DFT results

We ran HSE06+D3 on CsLuMgS3 in #63 and found that its magnetic moment is 0.00 μB per formula unit. When NbV3O8 in #21 is calculated with DFT (PBE) (remark: another spin order may be lower), the magnetic moment is 3.98 μB per formula unit. We ran DFT (r2SCAN) on CsCuF3 in #127 (remark: other calculations of this phase find no net moment) and found that its magnetic moment is 1.0 μB per formula unit. We ran optB86b-vdW on Cu5BeTe8Cl8 in #72 (remark: the magnetic order is undecided) and found that its magnetic moment is 0.89 μB per formula unit. We ran r2SCAN+U on FeAuO3 in #12 and found that its magnetic moment is 0.00 μB per formula unit. We ran PBEsol+U on NdZnIn3 in #107 (remark: another spin order may be lower) and found that its magnetic moment is 3.19 μB per formula unit. We ran DFT (PBEsol) on CaMnBi2 in #129 (remark: not the ground state) and found that its magnetic moment is 3.77 μB per formula unit. When Zr5RuCo4 in P4/mmm is calculated with r2SCAN+rVV10, the magnetic moment is 4.01 μB per formula unit. When BaCa3Sr2Fe2O12 in #81 is calculated with DFT (PBEsol) (remark: doubtful; another spin order may be lower), the magnetic moment is 8.0 μB per formula unit. When KSr2La2BiCu3O10 in #2 is calculated with DFT (r2SCAN), the magnetic moment is 0.00 μB per formula unit. We ran DFT (r2SCAN) on KBPO4F in #9 and found that its magnetic moment is 0.00 μB per formula unit. We ran DFT (r2SCAN) on LaTiAl2O6 in #123 (remark: another spin order may be lower) and found that its magnetic moment is 1.0 μB per formula unit. We ran HSE06+D3 on Sr3Co2O5Br2 in #64 and found that its magnetic moment is 0.00 μB per formula unit. When ilmenite-type ZnSiO3 in R-3 is calculated with DFT (r2SCAN), the magnetic moment is 0.00 μB per formula unit. We ran DFT (r2SCAN) on Li2TaO3(OH) in #82 and found that its magnetic moment is 0.00 μB per formula unit. We ran DFT (r2SCAN) on Er2AsO2 in I4/mmm (remark: another spin order may be lower) and found that its magnetic moment is 5.93 μB per formula unit.